Computed values

NaInSb4 [C2/c, monoclinic]
functional: r2SCAN+rVV10
net magnetization: 0.00 μB/atom

LiAlTiO4 [Imma, orthorhombic]
functional: r2SCANh
net magnetization: 0.00 μB/atom

BaMn2Sn2 [I4/mmm, tetragonal]
functional: optB86b-vdW
net magnetization: 0.00 μB/atom

Cu2NiO2 [C2/c]
functional: DFT (r2SCAN)
net magnetization: 0.00 μB/atom